Simulation summary

HSE06 predicts that MoCu2 (P6/mmm) has an elastic constant C13 of 102.0 GPa, an elastic constant C33 of 441.1 GPa, an elastic constant C44 of 57.74 GPa, a Poisson's ratio (Hill average) of 0.309, a longitudinal speed of sound in a polycrystal of 5.646 km/s and a transverse speed of sound in a polycrystal of 2.970 km/s.
r2SCAN predicts that La$_2$Pd$_6$P (R$\bar{3}$m) has a mean interband ε2 from 800 to 2500 nm of 24.
r2SCAN predicts that Mg$_3$InSn$_2$ (Cmmm) has an interband ε2 (0.5 eV) of 42, an interband ε2 (0.75 eV) of 55, an interband ε2 (1 eV) of 23, an interband ε2 (1.25 eV) of 10, an interband ε2 (1.5 eV) of 7.4 and an interband ε2 (2 eV) of 23.
r²SCAN with HSE06 band edges gives a NbAu$_2$/GaAs (100) Schottky junction (remark: this method failed its lab check) an electron barrier of 0.71 eV and a hole barrier of 0.52 eV.
r²SCAN+U gives MgNiP4O12 (C2/c) an elastic constant (C46) of -4.8 GPa.
r2SCAN gives SrMgPdZn$_2$ (Imm2) a shear modulus of 20.2 GPa, a Young's modulus of 54.0 GPa, a Poisson ratio of 0.33, a density of 5.44 g/cm³, a hydrostatic bulk modulus of 53.6 GPa and a universal anisotropy index of 0.43.
r2SCAN gives YRuSn2 (Cmcm) an elastic constant (C11) of 177 GPa, an elastic constant (C12) of 62.5 GPa, an elastic constant (C13) of 112 GPa, an elastic constant (C22) of 177 GPa, an elastic constant (C23) of 67.7 GPa and an elastic constant (C33) of 140 GPa.
r²SCAN+rVV10 gives ordered InSe$_{0.75}$S$_{0.25}$ (Pmn2$_1$) a hole mass (along b) of 0.80 m_e, a hole mass (along a) of 1.1 m_e and a hole mass (along c) of 1.2 m_e.